DFT results

crystal, symmetry, case, theory, remark, result, experiment
hexagonal HfZrAu2Ga2(11-20) surface, P-6m2, -, r²SCAN, "on (11−20), with the saddle 0.43 eV below the gas", r2SCAN NH3(g) dissociative chemisorption barrier 0.00 eV, -
Sr2FeWSe6, Fm-3m, -, PBEsol, -, crystallographic density Dx 6.166 g/cm^3; average distance from each atom to its closest neighbor 2.655 Å; cell parameter a 9.856 Å; average distance from the W site to its 6 nearest neighbors 2.486 Å, -
monoclinic AgAlGe2O6(110) surface, C2/c, "outermost layer a half-occupied layer of O, subsurface a half-occupied layer of O and Ag", r²SCAN, -, filled surface-state level above Ev 1.36 eV; direction-averaged surface stress (tensile positive) 1.5 N/m, -
Cu2CdGeTe2S2, C2, interstitial H, r2SCAN with HSE06 band edges, -, (+1/0) level relative to the valence band maximum 0.91 eV; (+1/0) level's depth below the conduction band minimum 0.13 eV, -
monoclinic CuSiF6·4H2O, P21/c, -, r2SCAN+U+rVV10, -, hull distance 0.0 meV per atom; crystallographic density Dx 2.69 g/cm^3, "density 2.56 g/cm³ (monoclinic, 298 K)"
monoclinic YMnZn11, C2/m, -, r²SCAN, -, mean Bader atomic volume of yttrium 16.1 Å^3; mean Bader atomic volume of manganese 13.3 Å^3; mean Bader atomic volume of zinc 15.3 Å^3, -
B-Ta2O5, C2/c, at T = 300 K, r²SCAN, -, median MFP of heat-carrying phonons 45 nm; v_median of heat-carrying phonons 2.6 km s⁻¹; median relaxation time of heat-carrying phonons 15 ps, -
tetragonal Cu2HgSnS4, I-42m, isolated Zr solute atom, r²SCAN, it replaces Sn, E_sol at the solubility limit 0.97 eV; solute-induced volume change 0.0 Å³ per solute atom, -